Crystal, Space group, System, Theory, Remark, Result
amorphous Al50Si50 oxynitride with 38% N, -, -, r2SCAN+rVV10, a learned potential made the glass, density 2.92 g/cm³
C₈H₉BrO₂, Pnma, -, r2SCAN+rVV10, -, electron mass (along a) 2.8 m_e; electron mass (along c) 2.9 m_e
Ir₄HgIn₃, P4/mmm, -, PBEsol, -, volume 17 Å³/atom
AcPtSb, P63/mmc, (10-13) surface, r2SCAN, -, work function 3.2 eV
Eu₃Rh₄Al₁₂, P6₃/mmc, -, r2SCAN, -, absorption of a small sphere in water (400 to 700 nm) 12 μm²/μm³; absorption of a small sphere in water (700 to 1350 nm) 5.7 μm²/μm³
Rb₃Bi₂NpTe₆, C2/m, -, r2SCAN+rVV10, -, energy above hull 4 meV/atom; cohesive energy 3.25 eV/atom; density 6.03 g/cm³; formation energy with spin-orbit coupling -0.895 eV/atom
gallium antimonate, Cmmm, electron transport, r2SCAN with spin–orbit coupling, -, Seebeck coefficient at 900 K (doping 1e+18 per cm³) -458 μV/K; Seebeck coefficient at 900 K (doping 1e+19 per cm³) -264 μV/K; Seebeck coefficient at 900 K (doping 1e+20 per cm³) -102 μV/K
Hf₂N₂S, Immm, substitutional Si impurity at the N site, r2SCAN with HSE06 band edges, further charges may be stable, transition level above valence band (+3/+2) 1.47 eV; transition level below conduction band (+3/+2) 1.73 eV; transition level above valence band (+2/-1) 1.75 eV; transition level below conduction band (+2/-1) 1.45 eV
BaCa₂PbCl₈, P2/m, -, r2SCAN shifted to the HSE06 gap with spin–orbit coupling, -, onset of direct absorption at 1 per μm 4.56 eV; calculated onset above band gap 0.08 eV; onset of direct absorption at 10 per μm 4.62 eV; direct absorption at 589 nm 0.00 per μm; efficiency of an ideal solar cell 0.5 μm thick by direct absorption 0.0 %
Sr₃Pd₇B₂, R3̄m, -, r2SCAN, -, permittivity at 633 nm (ε1) 0.33; permittivity at 633 nm (ε2) 15
ordered Cs₁.₅Na₀.₅Mo₀.₅W₀.₅O₄, P3m1, -, PBEsol, doubtful, electron effective mass 5.83 m_e
ordered K₃AuSe₀.₅S₁.₅, R3, -, PBEsol, -, mean electronic relative permittivity 3.663; long-wavelength refractive index (mean over directions) 1.914; birefringence (extraordinary less ordinary index) 0.364
MgSiAsP, I2₁2₁2₁, -, MACE-MPA-0 (machine-learned potential), -, bulk modulus 76 GPa
RbYCu₂Sb₂, P3̄m1, -, r2SCAN+rVV10, -, interband ε2 (3 eV) 8.6; interband ε2 (5 eV) 7.7
In4Sn3O12, P1, -, r2SCAN, -, electronic permittivity 4.42; ionic permittivity 13.3; refractive index 2.10; birefringence 0.007; reflectance below the gap 0.126; electronic polarisability 29.4 Å³ per formula unit
CsMn₄AsTe₃, Amm2, -, r2SCAN+rVV10, -, shear modulus 11 GPa; Young's modulus 26 GPa
ZrTiSi, P6̄2m, -, HSE06, -, volume 17 Å³/atom
wollastonite (CaSiO3), P-1, "C on O's site, site 2i at 0.27 0.32 0.28, in the growth that favours it most", r2SCAN with HSE06 band edges, -, formation energy with Fermi level at valence band top (charge +1) 1.10 eV; formation energy with Fermi level at valence band top (charge 0) 3.85 eV; formation energy with Fermi level at valence band top (charge -1) 7.65 eV; formation energy with Fermi level at valence band top (charge -2) 12.86 eV
Ag₁₄AuZn, Amm2, -, r2SCAN, -, "electrons per atom (filled shells, Ag 4d) 9.9; band centre from the Fermi level (filled shells, Ag 4d) -4.82 eV; electrons per atom (filled shells, Au 5d) 9.8; band centre from the Fermi level (filled shells, Au 5d) -4.50 eV; electrons per atom (filled shells, Zn 3d) 10; band centre from the Fermi level (filled shells, Zn 3d) -7.65 eV"
Ra₂Fe(HP₂O₇)(P₂O₇), P1, -, r2SCAN+U, -, mean Bader charge (Ra) 1.75 e; mean Bader charge (Fe) 2.06 e; mean Bader charge (H) 0.69 e; mean Bader charge (P) 3.87 e; mean Bader charge (O) -1.55 e
BiAlO₃, P4mm, under 20 GPa, HSE06, -, volume 10 Å³/atom
PrNiGa, Pnma, -, r2SCAN, -, resistivity rise at 300 K 0.35 % per K; resistivity at 77 K 17 μΩ cm; resistivity of 8nm wire along best of three axes at 300 K 100 μΩ cm; current weighted mean free path at 300 K 2.6 nm; Drude lifetime at 300 K 7.3 fs; electronic thermal conductivity by Wiedemann Franz at 300 K 8.5 W/(m K)
CaMnF6, R-3, -, r2SCAN+U, -, highest phonon frequency 716 cm-1; highest longitudinal phonon frequency at gamma 716 cm-1; mean phonon frequency 309 cm-1; Debye temperature of the mean phonon frequency 593 K; widest phonon gap 138 cm-1; zero point energy 57.5 meV/atom
PrNbO4, C2/c, electrons, HSE06, -, Seebeck coefficient at 900 K (doping 1e+18 per cm³) -767 μV/K; Seebeck coefficient at 900 K (doping 1e+19 per cm³) -569 μV/K; Seebeck coefficient at 900 K (doping 1e+20 per cm³) -373 μV/K; Seebeck coefficient at 900 K (doping 1e+21 per cm³) -189 μV/K